When PaLi$_{2}$Br$_{6}$ (Pnnm) is calculated with r2SCAN+rVV10 (remark: the magnetic order is undecided), the magnetic moment is 1.00 μB/formula unit.